Calculated properties

At the r²SCAN+rVV10 level, CrP2Se6 (R3) (T/K = 300) shows a median group velocity vg of the heat carriers in the direction of maximum thermal conductivity of 1.6 km/s and a median lifetime of phonons carrying heat along the best-conducting direction of 17 ps.
At the r2SCAN meta-GGA level, alpha-Gd2NCl3 (T/K = 300) shows a median vg of heat-carrying phonons along the direction of lowest κ of 1.9 km/s and a median phonon lifetime (heat-carrying modes, minimum-κ direction) of 8.4 ps.
At the r²SCAN+rVV10 level, Sr2GaAlSe5 (Cmc2_1) (T/K = 300) shows a median group velocity vg of the heat carriers in the direction of maximum thermal conductivity of 1.4 km/s and a median lifetime of phonons carrying heat along the best-conducting direction of 3.1 ps.
According to r2SCAN meta-GGA, SmBi2O4Br (P4/mmm) (T/K = 300) has a median vg of heat-carrying phonons along the direction of lowest κ of 1.6 km/s and a median phonon lifetime (heat-carrying modes, minimum-κ direction) of 57 ps.
At the r2SCAN meta-GGA level, LiBa2ReN4 (P2_1/m) (T/K = 300) shows a median vg of heat-carrying phonons along the direction of lowest κ of 1.3 km/s and a median phonon lifetime (heat-carrying modes, minimum-κ direction) of 9.1 ps.
According to r²SCAN+rVV10, CsAuPSeS2 (C2/m) (T/K = 600) has a median vg of heat-carrying phonons along the direction of lowest κ of 1.0 km/s and a median phonon lifetime (heat-carrying modes, minimum-κ direction) of 5.3 ps.
At the r²SCAN+rVV10 level, InSbSe4 (P2/m) (T/K = 300) shows a median vg of heat-carrying phonons along the direction of lowest κ of 1.1 km/s and a median phonon lifetime (heat-carrying modes, minimum-κ direction) of 43 ps.
According to r2SCAN meta-GGA, Y2IrO6 (P2_1/c) (T/K = 300) has a median vg of heat-carrying phonons along the direction of lowest κ of 1.4 km/s and a median phonon lifetime (heat-carrying modes, minimum-κ direction) of 9.5 ps.
According to r²SCAN+rVV10, tin monoselenide (P2_1/m) (T/K = 300) has a median vg of heat-carrying phonons along the direction of lowest κ of 1.1 km/s and a median phonon lifetime (heat-carrying modes, minimum-κ direction) of 8.5 ps.
At the r²SCAN+rVV10 level, PdSiSeS2 (C2/m) (T/K = 300) shows a median vg of heat-carrying phonons along the direction of lowest κ of 1.1 km/s and a median phonon lifetime (heat-carrying modes, minimum-κ direction) of 33 ps.
According to r²SCAN+rVV10, zirconium nitride bromide (R-3m) (T/K = 300) has a median vg of heat-carrying phonons along the direction of lowest κ of 1.6 km/s and a median phonon lifetime (heat-carrying modes, minimum-κ direction) of 79 ps.
According to r2SCAN meta-GGA, RbBS3 (P2_1/c) (T/K = 600) has a median group velocity vg of the heat carriers in the direction of maximum thermal conductivity of 1.8 km/s and a median lifetime of phonons carrying heat along the best-conducting direction of 0.82 ps.
At the r2SCAN meta-GGA level, TlCuHfSe3 (Cmcm) (T/K = 300) shows a median group velocity vg of the heat carriers in the direction of maximum thermal conductivity of 1.5 km/s and a median lifetime of phonons carrying heat along the best-conducting direction of 2.2 ps.
According to r²SCAN+rVV10, HfSeS (P3m1) (at 300 K) has a median group velocity vg of the heat carriers in the direction of maximum thermal conductivity of 2.2 km/s and a median lifetime of phonons carrying heat along the best-conducting direction of 19 ps.
According to r²SCAN+rVV10, beta-ReCl4 (P2/c) (at 300 K) has a median group velocity vg of the heat carriers in the direction of maximum thermal conductivity of 1.5 km/s and a median lifetime of phonons carrying heat along the best-conducting direction of 9.2 ps.
At the r²SCAN+rVV10 level, CdI2-type magnesium dichloride (T/K = 600) shows a median group velocity vg of the heat carriers in the direction of maximum thermal conductivity of 2.6 km/s and a median lifetime of phonons carrying heat along the best-conducting direction of 1.9 ps.